Al₂Mg₉La (space group I4₁/amd) was studied in DFT (r2SCAN), where its mean Bader charge (La) equals 1.18 e and its mean Bader charge (Al) equals -4.08 e.
Within DFT (LDA), Os₂Np (space group Fd3̄m) is found to have a transverse speed of sound in a polycrystal of 1.369 km/s and an elastic Debye temperature of 180.8 K.
Within DFT (LDA), TmNi2OsBe2 (space group Cmmm) is found to have a density of 11.35 g/cm³, an energy above competing phases of 50 meV/atom and a states at Fermi level of 0.66 per eV per atom.
Within r2SCAN and HSE06, Pr2Fe2O3S2 (space group I4/mmm) is found to have a strongest infrared line of 356 cm-1, a strongest infrared line's intensity of 2364 km/mol, a total infrared intensity of 7331 km/mol and a highest polar longitudinal frequency of 567 cm-1.
CdZnTe₂(100) [zincblende (110)] with a HgCdTe₂(100) [zincblende (110)] overlayer, fit 3 was studied in r2SCAN+rVV10, where its work of separation equals 0.778 J/m², its shortest distance across equals 2.63 Å and its interface dipole equals -0.226 eV.
Sc3Rh4 (space group R-3) was studied in r2SCAN+rVV10, where its formation energy equals -0.92 eV per atom.
Within r2SCAN+rVV10 shifted to the HSE06 gap, SrLiRb₂Cl₅ (space group Cmc2₁) is found to have an onset of direct absorption at 1 per μm of 6.56 eV, a calculated onset above band gap of 0.08 eV, an onset of direct absorption at 10 per μm of 7.53 eV, a direct absorption at 589 nm of 0.00 per μm and an efficiency of an ideal solar cell 0.5 μm thick by direct absorption of 0.0 %.
Within DFT (r2SCAN), NiTaP (space group Pnma) is found to have a density of states within about 0.4 eV of the Fermi level of 0.301 states/eV per atom.